At the r2SCAN level, AlB2-type zirconium boride shows a volume of the conventional unit cell of 30.85 Å³ and a number of formula units Z of 1.

At the r2SCAN level, Lu₂C in No. 166 shows a cell volume V (hexagonal axes) of 185.0 Å³ and a number of atoms in the cell of 9.

At the rev-vdW-DF2 level, Sn₈SSe₇ in No. 8 shows a unit-cell volume (32 atoms) of 862.0 Å³ and a volume per atom of 26.94 Å³.

According to PBEsol, YbMn2Ga2 in I4/mmm (remark: not the ground state) has a unit cell volume of 167.0 Å³ and a number of atoms in the cell of 10.